[r2SCAN+rVV10 with HSE06 band edges] P63/mmc Ti(10-10) on Fddd RuGa2(010) (remark: this method failed a lab check: a barrier's change between two metals on one substrate): electron barrier = 0.72 eV, hole barrier = -0.13 eV
[r2SCAN+U] MgCr4O8 (space group R-3m): electrons per atom (filled shells, Cr 3d) = 4.0, band centre from the Fermi level (filled shells, Cr 3d) = -2.91 eV, electrons per atom (filled shells, O 2p) = 5.0, band centre from the Fermi level (filled shells, O 2p) = -3.77 eV